We ran r2SCAN+rVV10 on HfP2Se6 [R3] and found that its S_vib(50 K) is 49.5 J/(mol K), its S_vib(100 K) is 125.1 J/(mol K), its S_vib(200 K) is 238.5 J/(mol K), its S_vib(298 K) is 316.8 J/(mol K), its S_vib(600 K) is 465.3 J/(mol K) and its S_vib(1000 K) is 577.8 J/(mol K). When rhombohedral Ba3Lu4O9 [R3] is calculated with DFT (r2SCAN), the S_vib(50 K) is 53 J/(mol K), the S_vib(100 K) is 150 J/(mol K), the S_vib(200 K) is 320 J/(mol K), the S_vib(298 K) is 446 J/(mol K), the S_vib(600 K) is 702 J/(mol K) and the S_vib(1000 K) is 901 J/(mol K). We ran r2SCAN+U on tetragonal BiMnIrO6 [P4_2nm] and found that its S_vib(50 K) is 16.2 J/(mol K), its S_vib(100 K) is 50.4 J/(mol K), its S_vib(200 K) is 126.0 J/(mol K), its S_vib(298 K) is 189.9 J/(mol K), its S_vib(600 K) is 327.6 J/(mol K) and its S_vib(1000 K) is 437.4 J/(mol K). We ran DFT (r2SCAN) on trigonal NaLi2LaP2 [P-3m1] and found that its S_vib(50 K) is 10.8 J/(mol K), its S_vib(100 K) is 43.8 J/(mol K), its S_vib(200 K) is 110.4 J/(mol K), its S_vib(298 K) is 160.2 J/(mol K), its S_vib(600 K) is 258.6 J/(mol K) and its S_vib(1000 K) is 333.6 J/(mol K). When orthorhombic YPdAs [Pnma] is calculated with DFT (r2SCAN), the S_vib(50 K) is 13.2 J/(mol K), the S_vib(100 K) is 41.7 J/(mol K), the S_vib(200 K) is 84.9 J/(mol K), the S_vib(298 K) is 112.8 J/(mol K), the S_vib(600 K) is 164.1 J/(mol K) and the S_vib(1000 K) is 201.9 J/(mol K). When KSrBiCl6 [P-31c] is calculated with r2SCAN+rVV10, the S_vib(50 K) is 81.0 J/(mol K), the S_vib(100 K) is 174.6 J/(mol K), the S_vib(200 K) is 306.0 J/(mol K), the S_vib(298 K) is 390.6 J/(mol K), the S_vib(600 K) is 543.6 J/(mol K) and the S_vib(1000 K) is 657.9 J/(mol K). As measured, HfO2 (monoclinic, P21/c) has a standard entropy of 59.4 J/(mol K) (298 K). We ran DFT (r2SCAN) on orthorhombic HfO2 [Pmn2_1] and found that its S_vib(50 K) is 3.6 J/(mol K), its S_vib(100 K) is 14.1 J/(mol K), its S_vib(200 K) is 36.9 J/(mol K), its S_vib(298 K) is 57.0 J/(mol K), its S_vib(600 K) is 101.7 J/(mol K) and its S_vib(1000 K) is 138.0 J/(mol K). We ran r2SCAN+rVV10 on orthorhombic BaMgMnTe3 [Cmcm] and found that its S_vib(50 K) is 48.6 J/(mol K), its S_vib(100 K) is 116.4 J/(mol K), its S_vib(200 K) is 207.6 J/(mol K), its S_vib(298 K) is 264.6 J/(mol K), its S_vib(600 K) is 367.8 J/(mol K) and its S_vib(1000 K) is 443.4 J/(mol K). We ran DFT (r2SCAN) on tetragonal Rb2PdF4 [P4/mmm] and found that its S_vib(50 K) is 38.5 J/(mol K), its S_vib(100 K) is 95.9 J/(mol K), its S_vib(200 K) is 181.3 J/(mol K), its S_vib(298 K) is 240.8 J/(mol K), its S_vib(600 K) is 354.9 J/(mol K) and its S_vib(1000 K) is 442.4 J/(mol K). When orthorhombic InGaAlSb3 [Imm2] is calculated with r2SCAN+rVV10, the S_vib(50 K) is 37.2 J/(mol K), the S_vib(100 K) is 91.2 J/(mol K), the S_vib(200 K) is 172.8 J/(mol K), the S_vib(298 K) is 228.0 J/(mol K), the S_vib(600 K) is 329.4 J/(mol K) and the S_vib(1000 K) is 405.0 J/(mol K). When orthorhombic RbEuSiS4 [P2_12_12_1] is calculated with r2SCAN+rVV10, the S_vib(50 K) is 34.3 J/(mol K), the S_vib(100 K) is 87.5 J/(mol K), the S_vib(200 K) is 171.5 J/(mol K), the S_vib(298 K) is 231.0 J/(mol K), the S_vib(600 K) is 345.1 J/(mol K) and the S_vib(1000 K) is 432.6 J/(mol K). We ran DFT (r2SCAN) on monoclinic NiFeSe4 [P2_1/c] and found that its S_vib(50 K) is 10.2 J/(mol K), its S_vib(100 K) is 48.6 J/(mol K), its S_vib(200 K) is 124.2 J/(mol K), its S_vib(298 K) is 178.2 J/(mol K), its S_vib(600 K) is 278.4 J/(mol K) and its S_vib(1000 K) is 354.0 J/(mol K). When tetragonal Ga2SeS2 [I4_1md] is calculated with r2SCAN+rVV10, the S_vib(50 K) is 22.0 J/(mol K), the S_vib(100 K) is 56.0 J/(mol K), the S_vib(200 K) is 114.0 J/(mol K), the S_vib(298 K) is 157.0 J/(mol K), the S_vib(600 K) is 239.0 J/(mol K) and the S_vib(1000 K) is 301.5 J/(mol K). When LiMn(SO4)(OH) [P21/c] is calculated with r2SCAN+U, the S_vib(50 K) is 9.0 J/(mol K), the S_vib(100 K) is 36.0 J/(mol K), the S_vib(200 K) is 93.6 J/(mol K), the S_vib(298 K) is 144.0 J/(mol K), the S_vib(600 K) is 260.1 J/(mol K) and the S_vib(1000 K) is 360.9 J/(mol K). We ran r2SCAN+rVV10 on monoclinic C8H14O12Sr2 [P2_1/c] and found that its S_vib(50 K) is 40 J/(mol K), its S_vib(100 K) is 133 J/(mol K), its S_vib(200 K) is 310 J/(mol K), its S_vib(298 K) is 457 J/(mol K), its S_vib(600 K) is 814 J/(mol K) and its S_vib(1000 K) is 1152 J/(mol K). We ran r2SCAN+rVV10 on CrTeS4 [P2/m] and found that its S_vib(50 K) is 12.6 J/(mol K), its S_vib(100 K) is 45.0 J/(mol K), its S_vib(200 K) is 112.8 J/(mol K), its S_vib(298 K) is 163.8 J/(mol K), its S_vib(600 K) is 262.8 J/(mol K) and its S_vib(1000 K) is 338.4 J/(mol K).